First-principles data

r2SCAN+rVV10 predicts that RbTlPaCl6 (No. 163) has a distance to the next valence band of its spin of 0.00 eV and a distance to the valence top of the other spin of 2.45 eV. r²SCAN predicts that amorphous Ge26In19Se55 (remark: a learned potential made the glass) has a static dielectric constant of 22.026. r²SCAN gives Ba3Au2Ga2 (Immm) a states at the Fermi level per eV per atom of its element (Ba 5d) of 0.63, a states at the Fermi level per eV per atom of its element (Au 5d) of 0.046, a states at the Fermi level per eV per atom of its element (Ga 4s) of 0.036 and a states at the Fermi level per eV per atom of its element (Ga 4p) of 0.49. r²SCAN predicts that Ir4Zn (I4/m) has a mean Bader charge (Ir) of -0.17 e and a mean Bader charge (Zn) of 0.67 e. HSE06 gives TiP2S6 (No. 146) an electronic permittivity of 6.64, a refractive index of 2.58, a birefringence of 0.567, a reflectance below the gap of 0.194 and an electronic polarisability of 31.0 Å³ per formula unit. r²SCAN predicts that KAgZrSeS2 (No. 11) has a vibrational free energy (50 K) of 29 meV/atom, a vibrational free energy (100 K) of 24 meV/atom, a vibrational free energy (200 K) of 2 meV/atom, a vibrational free energy (298 K) of -30 meV/atom, a vibrational free energy (600 K) of -173 meV/atom and a vibrational free energy (1000 K) of -422 meV/atom. r2SCAN+U predicts that LiPb2NiO6 (No. 1) has an energy above hull of 33 meV/atom, a density of 8.26 g/cm³ and a formation energy with spin-orbit coupling of -1.165 eV/atom. r²SCAN gives Sc3ZnGa3Ge2 (No. 189) an absorption of a small sphere in water (400 to 700 nm) of 11 μm²/μm³ and an absorption of a small sphere in water (700 to 1350 nm) of 3.4 μm²/μm³. r²SCAN predicts that Lu2Si2O7 (C2/m) has a band edge's slope at 300 K (valence edge at a fixed lattice) of 0.67 meV/K, a band edge's zero point shift (valence edge at a fixed lattice) of 421 meV and a band edge's shift at 300 K (valence edge at a fixed lattice) of 532 meV. PBE0 predicts that Mg_Hf–Mg_Hf in ordered Hf0.5Zr0.5O2 (No. 7) (ordered alloy) (remark: the host may rearrange around Mg_Hf–Mg_Hf(0); the host may rearrange around Mg_Hf(0)) has a binding energy (positive if they attract) (Mg_Hf(0) + Mg_Hf(0) → Mg_Hf–Mg_Hf(0)) of 1.96 eV. r²SCAN predicts that Nb2PtBe2 (P4/mbm) has an absorption of a small sphere in water (400 to 700 nm) of 11 μm²/μm³ and an absorption of a small sphere in water (700 to 1350 nm) of 4.0 μm²/μm³. r²SCAN predicts that Sc6Ru5Rh (No. 71) has a unscreened plasma energy of free electrons of 6.41 eV, a least unscreened plasma energy over polarisations of 6.03 eV, a lowest plasmon of 11.05 eV, a sunlight absorbed by an opaque piece of 40 %, a daylight through a 10 nm film of 36 % and a width of hyperbolic range of 0.00 eV.